Calculated properties

| Compound | Symmetry | Method | Result | experiment |
|---|---|---|---|---|
| MgAg4Al2 | I4/mmm | DFT-r2SCAN | energy above hull 95 meV/atom; cohesive energy 2.93 eV/atom; states at Fermi level 0.24 per eV per atom; unenhanced Sommerfeld coefficient 3.92 mJ/(mol K²); density 6.72 g/cm³ | - |
| AlRu$_2$O$_6$ | P321, No. 150 | DFT-r2SCAN | energy above hull 23 meV/atom; cohesive energy 5.39 eV/atom; states at Fermi level 0.17 per eV per atom; unenhanced Sommerfeld coefficient 3.60 mJ/(mol K²); density 6.11 g/cm³ | - |
| CaHfTiIr2 | I-4m2 | DFT-r2SCAN | energy above hull 30 meV/atom; cohesive energy 6.27 eV/atom; states at Fermi level 0.74 per eV per atom; unenhanced Sommerfeld coefficient 8.75 mJ/(mol K²); density 10.44 g/cm³; formation energy with spin-orbit coupling -0.794 eV/atom | - |
| FePd$_3$Pt$_4$ | I4/mmm, No. 139 | DFT-r2SCAN | energy above hull 2 meV/atom; cohesive energy 5.14 eV/atom; states at Fermi level 0.65 per eV per atom; unenhanced Sommerfeld coefficient 12.24 mJ/(mol K²); density 16.16 g/cm³; formation energy with spin-orbit coupling -0.165 eV/atom | - |
| Sr$_2$Pd$_5$Au$_{12}$ | R-3m, No. 166 | DFT-r2SCAN | energy above hull 10 meV/atom; cohesive energy 3.80 eV/atom; states at Fermi level 0.31 per eV per atom; unenhanced Sommerfeld coefficient 13.7 mJ/(mol K²); density 14.08 g/cm³; formation energy with spin-orbit coupling -0.372 eV/atom | - |
| La$_4$Rh$_3$Pt | Pmm2, No. 25 | DFT-r2SCAN | energy above hull 24 meV/atom; cohesive energy 5.62 eV/atom; states at Fermi level 0.41 per eV per atom; unenhanced Sommerfeld coefficient 7.76 mJ/(mol K²); density 9.15 g/cm³; formation energy with spin-orbit coupling -0.892 eV/atom | - |
| YPtAu$_2$ | I-4m2, No. 119 | DFT-r2SCAN | energy above hull 69 meV/atom; cohesive energy 4.96 eV/atom; states at Fermi level 0.27 per eV per atom; unenhanced Sommerfeld coefficient 2.56 mJ/(mol K²); density 15.05 g/cm³; formation energy with spin-orbit coupling -0.789 eV/atom | - |
| MnWO4 | I-4m2, No. 119 | r2SCAN+U | energy above hull 123 meV/atom; states at Fermi level 0.04 per eV per atom; unenhanced Sommerfeld coefficient 0.54 mJ/(mol K²); density 6.27 g/cm³; states at Fermi level with spin-orbit coupling 0.04 per eV per atom | MnWO4 (monoclinic, P2/c): density 7.2 g/cm³ (298 K) |
| Na$_2$Cu$_2$F$_5$ | C2/m, No. 12 | DFT-r2SCAN | energy above hull 95 meV/atom; cohesive energy 3.76 eV/atom; states at Fermi level 0.13 per eV per atom; unenhanced Sommerfeld coefficient 2.79 mJ/(mol K²); density 3.91 g/cm³ | - |
| ZrMoAl | Imma | DFT-r2SCAN | energy above hull 28 meV/atom; cohesive energy 5.33 eV/atom; states at Fermi level 0.83 per eV per atom; unenhanced Sommerfeld coefficient 5.88 mJ/(mol K²); density 6.63 g/cm³ | - |
| YCu$_2$Sn$_2$ | P4/nmm, No. 129 | DFT-r2SCAN | energy above hull 48 meV/atom; cohesive energy 4.05 eV/atom; states at Fermi level 0.30 per eV per atom; unenhanced Sommerfeld coefficient 3.60 mJ/(mol K²); density 7.44 g/cm³; formation energy with spin-orbit coupling -0.367 eV/atom | - |
| Sc$_2$Ni$_3$Zn$_4$ | Fmmm, No. 69 | DFT-r2SCAN | energy above hull 15 meV/atom; cohesive energy 3.50 eV/atom; states at Fermi level 0.43 per eV per atom; unenhanced Sommerfeld coefficient 9.18 mJ/(mol K²); density 6.82 g/cm³ | - |
| Hg$_2$H$_2$F$_7$ | P-1, No. 2 | r2SCAN+rVV10 | energy above hull 33 meV/atom; cohesive energy 2.63 eV/atom; states at Fermi level 0.09 per eV per atom; unenhanced Sommerfeld coefficient 2.4 mJ/(mol K²); density 7.03 g/cm³; formation energy with spin-orbit coupling -1.508 eV/atom | - |
| La$_4$CoPt | C2/c, No. 15 | DFT-r2SCAN | energy above hull 54 meV/atom; cohesive energy 4.80 eV/atom; states at Fermi level 0.74 per eV per atom; unenhanced Sommerfeld coefficient 10.50 mJ/(mol K²); density 7.51 g/cm³; formation energy with spin-orbit coupling -0.436 eV/atom | - |
| HfZrTiNi2Pd2As4 | Pm | DFT-r2SCAN | energy above hull 7 meV/atom; cohesive energy 4.99 eV/atom; states at Fermi level 0.12 per eV per atom; unenhanced Sommerfeld coefficient 3.2 mJ/(mol K²); density 8.67 g/cm³; formation energy with spin-orbit coupling -0.833 eV/atom | - |
| Li$_2$MgPd$_2$Sn$_2$ | R-3m, No. 166 | DFT-r2SCAN | energy above hull 0.0 meV/atom; cohesive energy 3.40 eV/atom; states at Fermi level 0.25 per eV per atom; unenhanced Sommerfeld coefficient 4.06 mJ/(mol K²); density 6.76 g/cm³; formation energy with spin-orbit coupling -0.601 eV/atom | - |